Simulation summary

- Zn₃Hf (P6₃/mmc): r2SCAN lightness in the CIE L*a*b* color space 79, CIE a* 0.00, b* 3, CIELAB chroma C* 3
- Ga₂RuZr (P2₁/m): r2SCAN lightness in the CIE L*a*b* color space 76, CIE a* 1, b* 1, CIELAB chroma C* 2
- Rh₄Zr₃Hf (P4/mmm): r2SCAN lightness in the CIE L*a*b* color space 69, CIE a* 9, b* 8, CIELAB chroma C* 12
- Pd₃Ba₂Si₅ (Ibam): r2SCAN lightness in the CIE L*a*b* color space 75, CIE a* 0.00, b* 7, CIELAB chroma C* 7
- Y2Ni2Ga (Cmmm): r2SCAN lightness in the CIE L*a*b* color space 79, CIE a* 2, b* 4, CIELAB chroma C* 4
- SnZn₃Nb₁₂ (Pmmm): r2SCAN lightness in the CIE L*a*b* color space 82, CIE a* 3, b* 3, CIELAB chroma C* 4
- Al₄NiZr (Cmcm): r2SCAN lightness in the CIE L*a*b* color space 81, CIE a* -3, b* 1, CIELAB chroma C* 3
- Mo₃Ti₂Si₃ (Ibam): r2SCAN lightness in the CIE L*a*b* color space 78, CIE a* 1, b* 3, CIELAB chroma C* 3
- RhV₂Nb₃ (Cmmm): r2SCAN lightness in the CIE L*a*b* color space 82, CIE a* 1, b* 3, CIELAB chroma C* 3
- Au₂AgMg₃ (P3̄m1): r2SCAN lightness in the CIE L*a*b* color space 94, CIE a* -1, b* -1, CIELAB chroma C* 1
- AuRuCa₂N (P4/mmm): r2SCAN lightness in the CIE L*a*b* color space 81, CIE a* -1, b* 6, CIELAB chroma C* 6
- In₄Rh₅Y (P4/mmm): r2SCAN lightness in the CIE L*a*b* color space 75, CIE a* 1, b* 3, CIELAB chroma C* 3
- BaPd2In5 (Immm): r2SCAN lightness in the CIE L*a*b* color space 85, CIE a* -1, b* 6, CIELAB chroma C* 6
- Al₃CuPd₄La₂ (P4̄m2): r2SCAN lightness in the CIE L*a*b* color space 79, CIE a* 2, b* 4, CIELAB chroma C* 4
- La3Ir2 (P-3m1): r2SCAN lightness in the CIE L*a*b* color space 73, CIE a* -2, b* -4, CIELAB chroma C* 5
- In₂Zn₂SrBa (P3̄m1): r2SCAN lightness in the CIE L*a*b* color space 79, CIE a* 6, b* 13, CIELAB chroma C* 14
- Y2Rh5Zn2Ga (P4/mbm): r2SCAN lightness in the CIE L*a*b* color space 78, CIE a* 1, b* 9, CIELAB chroma C* 9
- Ag2AlS3 (Imm2): r2SCAN lightness in the CIE L*a*b* color space 38, CIE a* 10, b* -9, CIELAB chroma C* 13
- AuYb₂ (Pnma): r2SCAN lightness in the CIE L*a*b* color space 82, CIE a* -1, b* -2, CIELAB chroma C* 2
- GaFeMnCr (I4̄m2): r2SCAN lightness in the CIE L*a*b* color space 81, CIE a* -1, b* 10, CIELAB chroma C* 10
- AgMgEr (P6̄2m): r2SCAN lightness in the CIE L*a*b* color space 86, CIE a* -2, b* 7, CIELAB chroma C* 7
- AuPtNb (Cmcm): r2SCAN lightness in the CIE L*a*b* color space 78, CIE a* 3, b* 1, CIELAB chroma C* 3
- MgZr2In (I4/mmm): r2SCAN lightness in the CIE L*a*b* color space 75, CIE a* 0.00, b* -1, CIELAB chroma C* 1
- CaPtBi (F-43m): r2SCAN+rVV10 lightness in the CIE L*a*b* color space 61, CIE a* 2, b* -15, CIELAB chroma C* 15
- Al₅PdCoSr (Imm2): r2SCAN lightness in the CIE L*a*b* color space 77, CIE a* 0.00, b* 1, CIELAB chroma C* 1
- AlAg₆Sb (P4/mmm): r2SCAN lightness in the CIE L*a*b* color space 84, CIE a* 5, b* 4, CIELAB chroma C* 6
- Ni₂Y₃Ge₂ (Immm): r2SCAN lightness in the CIE L*a*b* color space 75, CIE a* 4, b* 10, CIELAB chroma C* 11
- In₂Zn₂YLa (P3̄m1): r2SCAN lightness in the CIE L*a*b* color space 75, CIE a* 1, b* 7, CIELAB chroma C* 7
- Ag₂KSb₂ (C2/m): r2SCAN+rVV10 lightness in the CIE L*a*b* color space 70, CIE a* -2, b* 2, CIELAB chroma C* 3
- Zn₂RhY₃ (Cmmm): r2SCAN lightness in the CIE L*a*b* color space 72, CIE a* 5, b* 2, CIELAB chroma C* 5
- Ni₁₂SiSb₃ (P4/mmm): r2SCAN lightness in the CIE L*a*b* color space 82, CIE a* 1, b* 11, CIELAB chroma C* 11
- GaPd₇P₂Te₂ (I4/mmm): r2SCAN lightness in the CIE L*a*b* color space 87, CIE a* -2, b* 4, CIELAB chroma C* 5